Simulation summary

| compound | symmetry | functional | result |
|---|---|---|---|
| Hg2S4SeZn3 | Imm2 | DFT-PBEsol | conventional cell volume 443.5 Å³; number of formula units Z 2 |
| Ca3OZn | Pm-3m | DFT-r2SCAN | volume of the unit cell (Z = 1) 110.8 Å³; volume per atom 22.16 Å³ |
| C2In2VZr3 | P3m1 | DFT-PBEsol | volume of the conventional unit cell (8 atoms) 133.5 Å³; volume per atom 16.69 Å³ |
| KIn2Cu3P2 | R-3m | r²SCAN+rVV10 | unit cell volume (hexagonal axes) 471.3 Å³; number of formula units Z 3 |
| Cd3Ga2S6 | Fdd2 | DFT-r2SCAN | unit cell volume 2064 Å³; number of formula units Z 8 |
| Sr2Zn3Al5 | P-4m2 | DFT-r2SCAN | cell volume V (10 atoms) 210.3 Å³ |
| ordered KMgAs0.5Sb0.5 | P4mm | DFT-r2SCAN | unit cell volume (6 atoms) 176.0 Å³ |
| Ag2AuHf3Zn6 | Immm | DFT-r2SCAN | cell volume 390.7 Å³; number of formula units Z 2 |